DFT results

When GaLaBaO4 (P2_1/m) is calculated with DFT (r2SCAN), the energy separation between the two highest valence bands is 0.19 eV.

When InRb2Ge4As7 (Cm) is calculated with r2SCAN+rVV10, the ρ_calc is 4.43 g/cm³, the E_compound − E_competing phases is 139 meV per atom, the cohesive energy per atom is 3.15 eV per atom and the electronic density of states at the Fermi level N(E_F) is 0.12 per eV per atom.